Crystal; Space group; System; Functional; Remark; Result
As2CaGa2Si2; R-3m, no. 166; -; r2SCAN meta-GGA; -; average volume per atom 22.1 Å³ per atom
Ga5In3S3Se5; P3m1, no. 156; (0001) biaxial strain, ε = -0.75%; r2SCAN+D3(BJ); -; "a 3.763 Å; length of lattice vector c 32.52 Å; ρ_calc 4.931 g/cm^3; average nearest-neighbor distance 2.470 Å; shortest Se–X distance (X in the first shell) 2.458 Å; longest Se bond length in the first coordination shell 2.587 Å"
RbKNaP; P63mc; -; SOGGA11; doubtful: it relaxed to a cell whose proportions differ from the given one's by over 8%; lowest zone-center optical phonon frequency (negative if imaginary) -56.31 cm⁻¹
CaPb3Se4; Cmmm, no. 65; (010) slab; r2SCAN+rVV10; -; specific surface energy 0.41 J m-2
WCu2Ni; I4/mmm; -; DFT (PBEsol); -; average volume per atom 12.1 Å³ per atom
RbLiMoO4; Cc; -; r2SCAN meta-GGA; -; "ρ_calc 3.25 g/cm^3; E_compound − E_competing phases -13 meV/atom; E_coh 5.07 eV/atom"
TaPd6In; P4/mmm; -; r2SCAN meta-GGA; -; "Im ε_inter at ħω = 3 eV 19; Im ε_inter at ħω = 5 eV 6.9"
Ba3Pd2S; Pmmn, no. 59; -; r2SCAN meta-GGA; -; "shear modulus 18 GPa; modulus of elasticity 47 GPa"
Ba4Fe2O10Pt; Cmce, no. 64; -; r2SCAN+U; -; "hull distance 0.0 meV/atom; ρ_calc 6.77 g/cm^3; SOC-corrected formation energy -2.216 eV/atom"
Ba2CrO4; Pnma, no. 62; -; r2SCAN+U; -; "electron effective mass along [100] 1.2 mₑ; electron effective mass along the c axis 1.4 mₑ; electron m* (∥ b) 1.6 mₑ"
Sc2Co2Ga; Immm; -; r2SCAN meta-GGA; -; "unscreened plasma frequency 2.96 eV; rms band velocity at the Fermi level 2.98 ×10⁵ m/s; ρ_0λ product 19.3 ×10⁻¹⁶ Ω m²; minimum plasma energy ħω_p 1.83 eV; max. plasma freq. 4.22 eV; product of resistivity and electron mean free path along the most favourable axis 10.9 ×10⁻¹⁶ Ω m²"
Co-1212 (CoCu2O7Sr2Y); -; -; r2SCAN+U and HSE06; signs depend on the cell's orientation; "piezoelectric stress coefficient e15 0.20 C/m²; piezoelectric stress coefficient e24 0.08 C/m²; piezoelectric stress coefficient e31 0.28 C/m²; piezoelectric stress coefficient e32 -0.03 C/m²; piezoelectric stress coefficient e33 -0.46 C/m²"
F6RuTi; R-3, no. 148; -; r2SCAN+U; -; "pressure coefficient of the band gap dE_g/dP -61.7 meV/GPa; calculated band gap volume deformation potential 1.24 eV; calculated change in the smallest direct energy gap per unit volumetric strain 0.54 eV; bulk modulus under hydrostatic loading 20.1 GPa"
F6O4SnZr3; Fm-3m, no. 225; -; r2SCAN meta-GGA; -; "calculated minimum direct energy gap 3.29 eV; calculated E_g (with SOC) 2.54 eV"
Ba3Zn2Sb4; C2/m; -; r2SCAN+rVV10; -; 46 component of the elastic stiffness tensor in Voigt notation 5.7 GPa
GaMn2W; Fm-3m, no. 225; (110) slab; r2SCAN meta-GGA; -; vacuum work function 4.62 eV